CsScBr$_4$ (space group C2/c, #15) by r2SCAN+rVV10 -> conduction-band effective mass 8.30 m0
α-TiNBr (space group Pmmn), interstitial N by r2SCAN+rVV10 with HSE06 band edges (remark: further charges may be stable) -> transition level (+3/−1) above E$_v$ 1.08 eV, transition level (+3/−1) below E$_c$ 0.52 eV
RbKTeO$_3$ (space group P321, #150) by r²SCAN -> electron DOS mass m$_{de}$ 2.1 m0, CB effective density of states at 300 K 7.8e+19 cm⁻³, energy difference between the first and second conduction bands 0.79 eV, m$_h$* 5.9 m0, hole density-of-states effective mass 5.8 m0, effective density of states in the valence band at 300 K 3.5e+20 cm⁻³
PbZrO3 (space group R-3c), electrons by HSE06 + SOC -> thermoelectric power (TEP) at 600 K with doping of 1e+18 per cubic centimetre -596 μV/K, thermoelectric power (TEP) at 600 K with doping of 1e+19 per cubic centimetre -399 μV/K, thermoelectric power (TEP) at 600 K with doping of 1e+20 per cubic centimetre -212 μV/K, thermoelectric power (TEP) at 600 K with doping of 1e+21 per cubic centimetre -88 μV/K
film of SrPd$_2$ (110) [Fd$\bar{3}$m] on TaC (100) [Fm$\bar{3}$m] by r2SCAN+rVV10 -> ideal work of separation (W$_{sep}$) 2.29 J/m2, minimum interfacial distance 2.07 Å, work function difference (SrPd$_2$ minus TaC) 0.160 eV
Lu10CuAu (space group I4/mmm) by PBEsol -> min. optical phonon freq. at Γ (imag. as negative) 44.65 1/cm
Al(SeO$_4$)F (space group C2/c, #15), at 300 kelvin by r²SCAN -> median mean free path of heat carriers 18 nm, median group velocity of heat-carrying phonons 3.2 km s⁻¹, median relaxation time τ of the heat carriers 5.8 ps
C$_{10}$H$_{12}$CuN$_8$O (space group P$\bar{1}$, #2) by r2SCAN+rVV10 -> distance to the convex hull 299 meV atom⁻¹, cohesion energy 4.68 eV atom⁻¹, mass density 1.71 g/cm3